Simulation summary

[PBEsol+D3(BJ)] C4H12F4O2Se2Sn2 (space group P-1): mean electron mass = 1.88 electron masses
[r2SCAN+rVV10] Na₂TlScBr₆ (space group No. 146): mean electron mass = 5.00 electron masses
[r2SCAN+rVV10] GeSiS₃ (space group No. 14): mean electron mass = 0.62 electron masses
[r2SCAN+rVV10] Na2Ge(OH)6 (space group R-3): mean electron mass = 0.42 electron masses
[r2SCAN+rVV10] Na2AgAcCl6 (space group R3): mean electron mass = 0.46 electron masses
[r²SCAN] RbZn₂I₅ (space group No. 5): mean electron mass = 0.38 electron masses
[r²SCAN] Sr₂CdIrO₆ (space group No. 12): mean electron mass = 3.50 electron masses
[r2SCAN+rVV10] KPuBr₅ (space group No. 15): mean electron mass = 16.00 electron masses
[GGA-PBEsol] Y₂Ag₂TeS₃ (space group No. 8): mean electron mass = 0.37 electron masses
[r2SCAN+rVV10] Ba2MgBiSb (space group Cmc21): mean electron mass = 0.37 electron masses
[r²SCAN] KCdGeO₃F (space group No. 187): mean electron mass = 0.33 electron masses
[r²SCAN] K4CaNp3O12 (space group Im-3m): mean electron mass = 2.80 electron masses
[DFT-LDA] La2Zr2O7 (space group Fd-3m), +2% biaxial strain in the (001) plane: mean electron mass = 0.87 electron masses
[r2SCAN+D3(BJ)] perfluoronaphthalene (C₁₀F₈), under uniaxial strain of +1.6% in the [010] direction (remark: doubtful): mean electron mass = 8.83 electron masses
[GGA-PBEsol] 3C-AlN, at a pressure of 3 GPa: mean electron mass = 0.36 electron masses
[r2SCAN+rVV10] RbNdHgTe3 (space group Cmcm): mean electron mass = 0.27 electron masses
[LAK] double perovskite Sr₂AlNbO₆, biaxially strained by -3% in the (001) plane: mean electron mass = 0.91 electron masses
[DFT-LDA] Ca₂Zr₂PbGeO₁₀ (space group No. 1): mean electron mass = 0.73 electron masses
[r²SCAN] RaTi(BO₃)₂ (space group No. 166): mean electron mass = 2.20 electron masses
[r2SCAN+D3(BJ)-ATM] C₆H₄Br₂O₂Se (space group No. 7), at a pressure of 1.5 GPa (remark: doubtful): mean electron mass = 1.03 electron masses
[r²SCAN] Sr₄Ta₂O₉ (space group No. 176): mean electron mass = 1.30 electron masses
[r2SCAN+U] NiFe₃V₂(PO₄)₆ (space group No. 1): mean electron mass = 14.00 electron masses
[r2SCAN+rVV10] C12H14N2O3S3 (space group P-1): mean electron mass = 4.70 electron masses
[r²SCAN] TlGaTe₂ (space group No. 40), in the unit cell of CsGaTe₂: mean electron mass = 0.54 electron masses